Simulation summary

Nb2Re (P-3m1), no spin by DFT (r2SCAN) -> shear modulus G 99 GPa, E 261 GPa
LiLaCu2P2 (P-3m1, No. 164) by DFT (r2SCAN) -> shear modulus G 55 GPa, E 139 GPa